DFT results

compound  space group  system  method  remark  ΔH$_f$ (E$_F$ = E$_{VBM}$ + E$_g$/2) [eV]
chalcopyrite cadmium tin arsenide  -  v$_{\mathrm{As}}$ defect, at the defect's most favorable μ limit  r2SCAN+rVV10 with HSE06 band edges  further charges may be stable  1.60
trigonal silver magnesium gallium fluoride (AgMgGaF6)  P-31c  praseodymium dopant on a silver site, optimal growth conditions for forming the defect  r2SCAN with HSE06 band edges  further charges may be stable  3.47
CaBr$_2$·6H$_2$O  P321  v$_{\mathrm{O}}$ defect, defect at 3f (0.8, 0, 0.5), synthesis conditions under which it forms most readily  r2SCAN+rVV10 with HSE06 band edges  further charges may be stable  1.76
lanthanum orthoantimonate  P2$_1$/c  H$_{\mathrm{i}}$ defect, at the defect's most favorable μ limit  r2SCAN with HSE06 band edges  further charges may be stable  0.08
Ga4SnS7  Pc  N on S's site, site 2a at 0.22 0.24 0.93, in the growth that favours it most  r2SCAN with HSE06 band edges  further charges may be stable  1.48
GaZn$_2$O$_2$N  Cmc2$_1$  Ni$_{\mathrm{Zn}}$ defect, chemical potentials set by the host's decomposition products  r2SCAN with HSE06 band edges  further charges may be stable  2.74
Al$_2$CaBa$_2$As$_4$  C2/m  Ca$_{\mathrm{Ba}}$ defect, at the defect's most favorable μ limit  r2SCAN+rVV10 with HSE06 band edges  -  0.39
Cu2HgSnS4  I-42m  Mg on Cu's site, in the growth that favours it most  r2SCAN with HSE06 band edges  further charges may be stable  0.40